Simulation summary

[GGA-PBEsol] AuAlTe₂ (space group R3m, rhombohedral): volume of the unit cell (hexagonal axes, Z = 3) = 362.0 Å³, volume per atom = 30.17 Å³
[MS2] α-As₂Te₃ (space group C2/m, monoclinic): volume of the unit cell = 561.6 Å³, number of formula units Z = 4
[GGA-PBEsol] La2CoCuGe2 (space group P-6m2): cell volume = 124.9 Å³, number of formula units Z = 1
[GGA-PBE] MnCo3 (space group Pm-3m) (remark: doubtful): volume of the conventional unit cell = 41.47 Å³, number of atoms in the cell = 4
[EAM (force field)] NiAg₂ (space group Immm, orthorhombic): cell volume V = 92.59 Å³, number of atoms in the cell = 6
[r2SCAN+U] BaCo₃O₄ (space group Pmm2, orthorhombic): cell volume V = 98.72 Å³, number of formula units Z = 1
[GGA-PBEsol] PdAuAgIn (space group F-43m, cubic): unit cell volume (16 atoms) = 272.8 Å³
[GGA-PBEsol] Pt2OCl2 (space group I41/amd): volume of the unit cell = 408.6 Å³, number of formula units Z = 4
[CHGNet 0.3.0 (machine-learned potential)] GaAl2P3 (space group P3m1): unit cell volume (12 atoms) = 250.5 Å³, volume per atom = 20.87 Å³
[r²SCAN] V₂O₅ (space group I2₁3, cubic): volume of the conventional unit cell = 811.2 Å³, number of formula units Z = 4
[HSE] K₂₃Zr₁₂ClO₃₆ (space group P1, triclinic): conventional cell volume (72 atoms) = 1307 Å³
[DFT-LDA] Ga₂AlP₃ (space group P-3m1, trigonal): cell volume V (6 atoms) = 96.62 Å³, volume per atom = 16.10 Å³